Calculated properties

Task: estimate the PBEsol result for a substitutional Se impurity at the Cu site in stannite Cu2CdSiTe4 [I-42m] (1 in every 8 substituted).
Answer: energy of substitution 1.59 eV

Task: estimate the MS-B86bl result for Sb substituting for Mg in zinc-blende MgSe [F-43m] (1 in 27) (remark: doubtful: it includes the strain energy of another functional's geometry).
Answer: energy of substitution 4.57 eV

Task: estimate the SevenNet-0 (machine-learned potential) result for a substitutional Sc impurity at the Ba site in SrSi2-type barium disilicide (1 in every 8 substituted).
Answer: energy of substitution 0.77 eV

Q: What does mBEEF give for a substitutional Nb impurity at the Cd site in stannite copper cadmium tin sulfide (1 in every 4 substituted)?
A: The energy of substitution is 0.57 eV.

Task: estimate the LDA result for a substitutional Be impurity at the Sn site in Ti3Sn [Pm-3m] (1 in every 8 substituted).
Answer: energy of substitution 1.28 eV

Task: estimate the MACE-MPA-0 (machine-learned potential) result for a substitutional S impurity at the Se site in Pd2Se3 [R-3c] (1 in every 24 substituted).
Answer: energy of substitution 0.20 eV

Task: estimate the OFR2 result for a substitutional Cr impurity at the Mo site in ZrWMo2S8 [P-6m2] (1 in every 6 substituted) (remark: doubtful: it includes the strain energy of another functional's geometry).
Answer: energy of substitution 1.12 eV

Task: estimate the r2SCAN result for a substitutional Bi impurity at the Te site (3-fold site) in RuFeTe4 [P2/m] (1 in every 16 substituted).
Answer: energy of substitution 0.92 eV